Task: estimate the DFT-r2SCAN result for Sr2MgSnO5 in Cmc21.
Answer: bulk elastic modulus 70 GPa

Q: What does r²SCAN+rVV10 give for NaBS2 in R-3c?
A: The bulk elastic modulus is 25 GPa.

Task: estimate the DFT-r2SCAN result for Y2NiZn16 in R3m.
Answer: bulk elastic modulus 98 GPa

Task: estimate the DFT-r2SCAN result for ErNiSn4 in Cmmm.
Answer: bulk elastic modulus 74 GPa

Task: estimate the SevenNet-l3i5 (machine-learned potential) result for Ba2TcSe4 in I4/mmm (remark: doubtful: it relaxed to a cell whose proportions differ from the given one's by over 8%).
Answer: bulk elastic modulus 38 GPa

Task: estimate the DFT-r2SCAN result for FeRh2Pt8 in C2/m.
Answer: bulk elastic modulus 254 GPa

Task: estimate the DFT-r2SCAN result for NbMoB in Cmcm.
Answer: bulk elastic modulus 269 GPa

Q: What does DFT-PBEsol give for K6B2Sb3As in P1?
A: The bulk elastic modulus is 15 GPa.

Q: What does DFT-r2SCAN give for Pd3Zn4 in R-3m?
A: The bulk elastic modulus is 127 GPa.

Q: What does r²SCAN+rVV10 give for C13H32Br2N2O2 in P1?
A: The bulk elastic modulus is 12 GPa.

Q: What does DFT-r2SCAN give for CaMg8Rh4 in I4/mmm?
A: The bulk elastic modulus is 78 GPa.

Q: What does PET-OMAD-S (machine-learned potential) give for HgZn5S4Te2 in R3?
A: The bulk elastic modulus is 61 GPa.